Calculated properties

[SevenNet-0 (machine-learned potential)] Y5Zn (space group P4/mmm): G_VRH = 6.69 GPa, E_Hill = 19.14 GPa, C11 = 58.49 GPa, C12 = 47.03 GPa, C13 = 37.83 GPa, C33 = 51.73 GPa